DFT results

compound & space group & case & theory & remark & result \\
\hline
AlNbCl8 & Cmcm & - & HSE06 & - & calculated E$_g$ 3.25 eV \\
In$_x$Ga$_{1-x}$N (x = 0.0625)/In$_x$Al$_{1-x}$N (x = 0.375) heterostructure, strained to In$_{0.375}$Al$_{0.625}$N (0001) & - & - & HSE06 + SOC & - & calculated energy gap of In$_{0.0625}$Ga$_{0.9375}$N 2.731 eV; calculated energy gap of In$_{0.375}$Al$_{0.625}$N 2.849 eV \\
beta-gallium oxide & - & H at an interstitial site adjacent to Ga-site Zn & HSE06 & - & pair binding energy (positive = bound) for Fermi level at the host's own trapped hole's level -0.01 eV; pair binding energy (positive = bound) for E$_F$ at midgap 0.74 eV; pair binding energy (positive = bound) for E$_F$ at the CBM 0.74 eV; pair binding energy (positive = bound) for neutral pair from neutral constituents 3.95 eV \\
Zr$_2$NiRuBi$_2$ & No. 122 & calculated at 300 K & r2SCAN & - & single-grain lattice thermal conductivity κ$_l$ (a axis, 100 nm grain) 5.8 W m⁻¹ K⁻¹; phonon thermal conductivity in the b direction inside one 100 nm grain 5.8 W m⁻¹ K⁻¹; κ$_L$ ∥ c (within one 100 nm grain) 5.3 W m⁻¹ K⁻¹ \\
Ni$_{1.5}$Mn$_{1.5}$V$_2$O$_8$ & No. 64 & disordered solid solution & r2SCAN+U & - & formation enthalpy -2.09 eV/atom \\
ordered GeSe$_{0.875}$S$_{0.125}$ & No. 2 & S-site N & r2SCAN+rVV10 with HSE06 band edges & further charges may be stable & ε(0/-1) − E$_v$ 0.18 eV; E$_c$ − ε(0/-1) 1.23 eV \\
Cu$_5$TeS$_3$ & No. 62 & - & r2SCAN & - & density 5.63 g/cm³; crystal binding energy relative to isolated atoms 3.59 eV/atom; electronic density of states at the Fermi level N(E$_F$) 0.677 per eV per atom \\
Hf$_3$NbN$_4$ & No. 139 & - & PBEsol & - & bulk modulus B 292 GPa \\
α-calcium fluoride & - & fluorine–calcium divacancy & r2SCAN & the host may rearrange around v_Ca–v_F(+1); the host may rearrange around v_Ca(0) & pair binding energy (positive = bound) for V$_{Ca}$[0] + V$_{F}$[+1] -> (V$_{Ca}$-V$_{F}$)[+1] 0.68 eV \\
LaPtPO & P4/nmm & on the lattice of LaPtAsO & r2SCAN & - & near-Fermi-level density of states (DOS, window half-width ≈ 0.2 eV) 0.304 states/eV per atom \\
Y$_5$Si$_2$Bi & No. 140 & - & r2SCAN & - & net magnetization 0.23 Bohr magnetons per atom \\
KBaFe3O6 & P21 & - & r2SCAN+U & - & maximum local magnetic moment 3.72 Bohr magnetons; magnetization 0.00 T; lowest energy among non-FM spin configurations, referenced to FM -263 meV per magnetic atom \\
RbPbAs & P63mc & - & r2SCAN+rVV10 & - & K/μ 1.75; longitudinal sound velocity 2.77 km/s; shear-wave speed c$_s$ 1.58 km/s; average acoustic velocity 1.75 km/s; θ$_D$ 160 K; minimum phonon thermal conductivity 0.31 W m⁻¹ K⁻¹ \\
RbSrNpCl$_6$ & No. 163 & - & r2SCAN+rVV10 & - & magnitude of the Np spin magnetic moment with spin-orbit coupling 3.56 Bohr magnetons \\
NiPtSn$_2$ & No. 164 & tin-119 Mössbauer spectra & r2SCAN & - & δ(Sn) relative to CaSnO$_3$ or SnO$_2$ 1.79 mm/s; Sn quadrupole splitting -0.59 mm/s; principal component of the electric field gradient at the tin site 7.14 ×10²¹ V/m²; η$_Q$(Sn) 0.00 \\
Sr8Ag3Au2 & Cmmm & - & r2SCAN & - & absorptive part of the interband relative permittivity at 0.5 eV 58; absorptive part of the interband relative permittivity at 0.75 eV 38; absorptive part of the interband relative permittivity at 1 eV 24; absorptive part of the interband relative permittivity at 1.25 eV 20; absorptive part of the interband relative permittivity at 1.5 eV 16; absorptive part of the interband relative permittivity at 2 eV 5.9 \\
Rb$_4$HfO$_4$ & No. 2 & temperature: 300 & r2SCAN & - & lattice thermal conductivity along the most conductive direction at room temperature (BTE, r2SCAN) 0.97 W m⁻¹ K⁻¹; κ$_L$ (avg., isotopically pure, 300 K, r2SCAN-BTE) 0.84 W m⁻¹ K⁻¹; four-phonon scattering rate of heat-carrying phonons normalized to their total rate at room temperature (Boltzmann equation, r2SCAN functional) 16.9 %; phonon mean free path at 50% cumulative lattice thermal conductivity at room temperature (BTE, r2SCAN) 11.1 nm; phononic thermal conductivity κ$_{ph}$ parallel to the crystallographic a axis at room temperature from the BTE at the r2SCAN level 0.88 W m⁻¹ K⁻¹; b-axis lattice thermal conductivity at room temperature from the Boltzmann transport equation with r2SCAN 0.78 W m⁻¹ K⁻¹ \\
Y$_3$Al$_2$Ge$_4$ & No. 12 & - & r2SCAN & - & reflectivity (450 nm) 49 %; reflectivity (550 nm) 50 %; reflectivity (633 nm) 49 %; reflectivity (650 nm) 48 % \\
Sn$_3$Si$_2$Ge & No. 8 & - & SCAN+rVV10 & doubtful: it includes the strain energy of another functional's geometry & ΔE$_{mix}$ vs. Imm2 SnGe and Imm2 SnSi 14.65 meV atom⁻¹ \\
Mg$_3$CoPd$_2$In$_3$ & No. 189 & - & r2SCAN + SOC & - & m$_{orb}$(Co) for M ∥ c 0.091 Bohr magnetons; Co orbital magnetic moment (spin quantization axis along a) 0.086 Bohr magnetons \\
EuTi2Ir2 & I4/mmm & - & PBEsol & - & lowest zone-centre optic mode frequency (negative when imaginary) 87.23 cm^-1 \\
ordered Ga$_{0.5}$Al$_{0.5}$Sb & No. 160 & (0001) in-plane biaxial strain of +2.4%, no out-of-plane cell relaxation & PET-MAD-S 1.6 (machine-learned potential) & - & E$_{strained}$ − E$_{unstrained}$ 12.29 meV atom⁻¹; mean in-plane normal stress in the tension-positive convention 2.670 GPa \\
K3YU2Se6 & C2/m & - & r2SCAN+rVV10 & - & energy above the convex hull 4 meV atom⁻¹; crystal binding energy relative to isolated atoms 4.71 eV/atom; density 5.36 g/cm³; formation energy with SOC -1.750 eV/atom \\
LiSr$_2$SiO$_4$F & No. 11 & calculated at 300 K & r2SCAN & - & single-grain lattice thermal conductivity κ$_l$ (a axis, 100 nm grain) 1.2 W m⁻¹ K⁻¹; phonon thermal conductivity in the b direction inside one 100 nm grain 1.6 W m⁻¹ K⁻¹; κ$_L$ ∥ c (within one 100 nm grain) 1.4 W m⁻¹ K⁻¹ \\